Crystal & Case & Theory & Remark & Result \\
\hline
amorphous Si2N2O & Br on O's site, mean over sites & HSE & this method missed its lab check in oxides; a learned potential made the glass; only 2 of 6 sites gave a value & vertical level position in the gap measured from E$_{V}$, charge change +1 to 0 4.23 eV; E$_{C}$ − E$_{t}$, vertical transition +1 → 0 0.40 eV; vertical level position in the gap measured from E$_{V}$, charge change -1 to 0 1.17 eV; E$_{C}$ − E$_{t}$, vertical transition -1 → 0 3.79 eV \\
amorphous Si4O5N2 & La on Si's site, mean over sites & HSE & this method missed its lab check in oxides; a learned potential made the glass; HSE06 spreads holes too much in silica; only 3 of 6 sites gave a value & vertical level position in the gap measured from E$_{V}$, charge change -1 to 0 0.33 eV; E$_{C}$ − E$_{t}$, vertical transition -1 → 0 5.12 eV \\
Al$_{2}$MgO$_{4}$ glass & oxygen self-interstitial, avg. over sites & HSE & this method missed its lab check; a learned potential made the glass; only 1 of 6 sites gave a value & vertical level position in the gap measured from E$_{V}$, charge change 0 to -1 5.80 eV; E$_{C}$ − E$_{t}$, vertical transition 0 → -1 -0.73 eV; vertical level position in the gap measured from E$_{V}$, charge change -1 to 0 -0.02 eV; E$_{C}$ − E$_{t}$, vertical transition -1 → 0 5.36 eV \\
HfO$_{2}$ glass & ruthenium-on-hafnium substitution, avg. over sites & HSE & this method missed its lab check; a learned potential made the glass; only 3 of 6 sites gave a value & vertical level position in the gap measured from E$_{V}$, charge change +1 to +2 -0.13 eV; E$_{C}$ − E$_{t}$, vertical transition +1 → +2 5.74 eV \\
amorphous Hf2Si2O5N2 & Ag on Si's site, mean over sites & HSE & this method missed its lab check in oxides; a learned potential made the glass; only 2 of 6 sites gave a value & vertical level position in the gap measured from E$_{V}$, charge change -1 to 0 0.31 eV; E$_{C}$ − E$_{t}$, vertical transition -1 → 0 4.14 eV \\
amorphous SiO2 & B on Si's site, mean over sites & HSE & this method missed its lab check; a learned potential made the glass; HSE06 spreads holes too much in silica & vertical level position in the gap measured from E$_{V}$, charge change 0 to -1 4.74 eV; E$_{C}$ − E$_{t}$, vertical transition 0 → -1 2.76 eV; vertical level position in the gap measured from E$_{V}$, charge change -1 to 0 0.85 eV; E$_{C}$ − E$_{t}$, vertical transition -1 → 0 6.64 eV \\
ZrO$_{2}$ glass & zirconium vacancy, avg. over sites & HSE & this method missed its lab check; a learned potential made the glass; only 1 of 6 sites gave a value & vertical level position in the gap measured from E$_{V}$, charge change -3 to -2 0.30 eV; E$_{C}$ − E$_{t}$, vertical transition -3 → -2 4.94 eV \\
Al$_{2}$O$_{3}$ glass & bismuth-on-aluminum substitution, avg. over sites & HSE & this method missed its lab check; a learned potential made the glass; only 3 of 6 sites gave a value & vertical level position in the gap measured from E$_{V}$, charge change 0 to +1 -0.19 eV; E$_{C}$ − E$_{t}$, vertical transition 0 → +1 5.68 eV \\
HfSiO$_{4}$ glass & cobalt-on-silicon substitution, avg. over sites & HSE & this method missed its lab check; a learned potential made the glass & vertical level position in the gap measured from E$_{V}$, charge change +1 to 0 2.03 eV; E$_{C}$ − E$_{t}$, vertical transition +1 → 0 3.93 eV; vertical level position in the gap measured from E$_{V}$, charge change 0 to -1 3.05 eV; E$_{C}$ − E$_{t}$, vertical transition 0 → -1 2.89 eV; vertical level position in the gap measured from E$_{V}$, charge change -1 to 0 0.80 eV; E$_{C}$ − E$_{t}$, vertical transition -1 → 0 5.17 eV \\
amorphous SrTiO3 & interstitial C, mean over sites & HSE & this method missed its lab check; a learned potential made the glass; only 3 of 6 sites gave a value & vertical level position in the gap measured from E$_{V}$, charge change +3 to +2 3.55 eV; E$_{C}$ − E$_{t}$, vertical transition +3 → +2 1.27 eV; vertical level position in the gap measured from E$_{V}$, charge change +1 to 0 4.68 eV; vertical level position in the gap measured from E$_{V}$, charge change 0 to -1 4.84 eV; E$_{C}$ − E$_{t}$, vertical transition 0 → -1 0.03 eV \\